Calculated properties

Compound & Symmetry & Theory & Highest phonon energy ħω_max [meV] \\
\hline
Ca₃Ni₆PdB₂ & R-3m, No. 166 & r²SCAN & 78 \\
Ta₄GaC₃ & P6₃/mmc, No. 194 & r²SCAN & 85 \\
CsCl-type ScIr & - & r²SCAN & 44 \\
CaPt₃P & P4/nmm, No. 129 & PBEsol + SOC & 59 \\
TaW & Cm & PBEsol + SOC & 26 \\
PtIn₂ & Fm-3m, No. 225 & r²SCAN & 21 \\
Sc2TiN3 & I4/mmm & r²SCAN & 83 \\
Cu2ZrIn & Fm-3m & r²SCAN & 27 \\